Computed values

Compound & Space group & Case & Theory & Result \\
\hline
CaYZn & Cm, No. 8 & - & DFT (LDA) & mean density of states in a window of roughly ±0.4 eV centred on E$_F$ 0.969 states/eV per atom \\
TlEuBr$_3$ & Cmcm, No. 63 & - & r2SCAN+rVV10 shifted to the HSE06 gap & refractive index along the a axis at 589 nm 2.02; refractive index for 589 nm light polarised parallel to the b-axis 1.96; index of refraction along c at a wavelength of 589 nm 1.96 \\
V$_{32}$C$_{15}$F & C2, No. 5 & non-spin-polarized & DFT (r2SCAN) & cell volume per atom 11 Å3/atom \\
K$_2$Pb$_3$F$_8$ & C2/m, No. 12 & - & hybrid DFT (HSE06) & calculated band gap 4.5 eV \\